## Hf2NbRh5 (space group Pbam)
r²SCAN results
reflectance (450 nm): 51 %
reflectance (550 nm): 51 %
reflectance (633 nm): 53 %
reflectance (650 nm): 53 %

## orthorhombic Br5CdInRb2 (space group Cmc21)
r²SCAN+rVV10 results
mean Bader charge (Rb): 0.85 e
mean Bader charge (Cd): 1.09 e
mean Bader charge (In): 0.68 e
mean Bader charge (Br): -0.69 e

## non-crystalline TiO2-GeO2 (molar ratio 67:33)
r²SCAN+rVV10 results
remark: a learned potential made the glass; this method failed its lab check; its conductivities tend to be low
Allen-Feldman thermal conductivity (100 K): 0.443 W/(m K)
Allen-Feldman thermal conductivity (150 K): 0.616 W/(m K)
Allen-Feldman thermal conductivity (200 K): 0.740 W/(m K)
Allen-Feldman thermal conductivity (250 K): 0.831 W/(m K)
Allen-Feldman thermal conductivity (400 K): 0.987 W/(m K)
Allen-Feldman thermal conductivity (500 K): 1.04 W/(m K)

## CaGeF6 (space group Fm-3m)
PBEsol results
mean electronic relative permittivity: 1.916
long-wavelength refractive index (mean over directions): 1.384
birefringence (extraordinary less ordinary index): 0.000

## monoclinic BiMgO3 (space group P21/c)
r²SCAN results
elastic constant (C46): -10.7 GPa

## monoclinic CCo2LaSn2Y (space group Cm)
r²SCAN results
bulk modulus: 95 GPa

## MgSn2S3 (space group I4/mmm)
PET-OMAD-S (machine-learned potential) results
lowest optical phonon at the zone centre (negative if imaginary): 41.55 cm⁻¹

## tetragonal BaO8PbW2 (space group I-4m2)
PET-OMAD-S (machine-learned potential) results
remark: without LO-TO splitting
top optical phonon: 941 cm⁻¹

## ZnO (0001) covered by ZrCo
r²SCAN with HSE06 band edges results
remark: this method failed its lab check
electron barrier: -0.77 eV
hole barrier: 3.27 eV

## tetragonal HgMgSe4Zn2(1 1 0) (space group I-4)
r²SCAN results
surface energy: 0.45 J/m²

## tetragonal FPSrZn (space group P4/nmm), oxygen dopant on a phosphorus site (O_P), growth conditions giving the lowest defect formation energy
r²SCAN with HSE06 band edges results
remark: further charges may be stable
formation energy with Fermi level at valence band top (charge +1): 1.14 eV
formation energy with Fermi level at valence band top (charge -1): 3.74 eV

## triclinic LaNbO6Te (space group P-1), hole transport
r²SCAN with spin–orbit coupling results
remark: The holes are so heavy that they may hop rather than move in bands, which the calculation assumes
Seebeck coefficient at 600 K (doping 1e+18 per cm³): 727 μV/K
Seebeck coefficient at 600 K (doping 1e+19 per cm³): 529 μV/K
Seebeck coefficient at 600 K (doping 1e+20 per cm³): 330 μV/K
Seebeck coefficient at 600 K (doping 1e+21 per cm³): 125 μV/K

## Zr4C2BiSb (space group P-6m2)
r²SCAN results
plasma frequency: 4.88 eV
rms Fermi velocity: 5.93 ×10⁵ m/s
resistivity times mean free path: 13.0 ×10⁻¹⁶ Ω m²
lowest plasma frequency: 2.98 eV
highest plasma frequency: 5.60 eV
resistivity times mean free path along best axis: 9.84 ×10⁻¹⁶ Ω m²

## hexagonal AsC2GaTi4 (space group P-6m2)
r²SCAN results
density of states within about 0.2 eV of the Fermi level: 0.527 states/eV per atom

## monoclinic F4KMn (space group P21/c)
r²SCAN+U results
vibrational free energy (50 K): 48 meV/atom
vibrational free energy (100 K): 45 meV/atom
vibrational free energy (200 K): 31 meV/atom
vibrational free energy (298 K): 7 meV/atom
vibrational free energy (600 K): -104 meV/atom
vibrational free energy (1000 K): -308 meV/atom

## monoclinic CaO6W2 (space group C2/m), at a temperature of 600 K
r²SCAN+U results
median speed (heat carriers along the worst direction): 1.5 km/s
median lifetime (heat carriers along the worst direction): 5.9 ps